At the r2SCAN level, HfMoAl [Cmcm] shows a unit-cell volume of 421.2 Å³ and a number of formula units Z of 8. According to HSE12s+SOC, CaLiLuIn [F-43m, #216] has a unit-cell volume of 424.7 Å³ and a number of atoms in the cell of 16. At the rVV10 level, WMo3Se4Te4 [P3m1, #156] shows a unit-cell volume (12 atoms) of 286.2 Å³ and a volume per atom of 23.85 Å³. According to MACE-MPA-0+D3(BJ) (machine-learned potential), Rb2Sn2O3 [R-3m, #166] has a unit-cell volume (hexagonal axes, 21 atoms) of 500.3 Å³ and a volume per atom of 23.82 Å³. According to r2SCAN+rVV10, K3Ca2US6 [C2/m] has a unit-cell volume of 621.4 Å³ and a number of atoms in the cell of 24. According to PBE, Ga2AlBN2As2 [P3m1, #156] has a unit-cell volume of 119.6 Å³, a number of atoms in the cell of 8 and a volume per atom of 14.95 Å³. At the r2SCAN+rVV10 level, C16H16O3 [P-1, #2] shows a unit-cell volume (Z = 2) of 630.7 Å³. According to r2SCAN+U, Pr4Mn3GeO12 [P21, #4] has a unit-cell volume of 487.2 Å³ and a number of atoms in the cell of 40. At the PBEsol level, Os4Ni5 [I4/mmm, #139] shows a unit-cell volume (Z = 2) of 217.4 Å³. At the PET-MAD-S 1.6 (machine-learned potential) level, YGa2N3 [P-3m1] shows a unit-cell volume of 66.28 Å³, a number of atoms in the cell of 6 and a volume per atom of 11.05 Å³. At the r2SCAN level, LaRhPdSn2 [P21/m, #11] shows a unit-cell volume of 223.5 Å³ and a number of atoms in the cell of 10. At the HSE06 level, Cu2MgSnSe4 [I-42m] shows a unit-cell volume (16 atoms) of 388.6 Å³. According to r2SCAN+rVV10, NpTe3 [P21/m] has a unit-cell volume of 269.6 Å³ and a number of atoms in the cell of 8. At the rev-vdW-DF2 level, TiW2 [Fmmm] shows a unit-cell volume (Z = 4) of 191.1 Å³. According to r2SCAN, Ga3AlO6 [R-3, #148] has a unit-cell volume (hexagonal axes) of 563.4 Å³, a number of formula units Z of 6 and a volume per atom of 9.390 Å³. According to optB88-vdW, In2GaAlO6 [Cm, #8] has a unit-cell volume of 243.9 Å³, a number of formula units Z of 2 and a volume per atom of 12.19 Å³. According to r2SCAN+rVV10, Ba3SrNi [Cc] has a unit-cell volume (Z = 4) of 989.8 Å³ and a volume per atom of 49.49 Å³. At the MACE-MPA-0 (machine-learned potential) level, BaRuP [P4/nmm] shows a unit-cell volume (6 atoms) of 161.7 Å³. At the PBE level, ZrCuPb [P63/mmc, #194] shows a unit-cell volume of 119.4 Å³ and a number of atoms in the cell of 6. According to PBEsol, Mg2SnSiAs4 [I-4, #82] has a unit-cell volume of 405.9 Å³ and a number of formula units Z of 2. At the PBEsol level, BaAuCdGe2 [I-4m2, #119] shows a unit-cell volume (Z = 2) of 228.7 Å³. At the r2SCAN+U level, SrMnSO6 [P312, #149] shows a unit-cell volume of 105.4 Å³ and a number of formula units Z of 1. According to PBEsol, aluminum tetraoxycarbide [Cmc21, #36] has a unit-cell volume of 453.7 Å³ and a number of formula units Z of 4. According to PET-OMat-S (machine-learned potential), MnNiZn3Cd3 [Amm2, #38] has a unit-cell volume (Z = 2) of 260.5 Å³.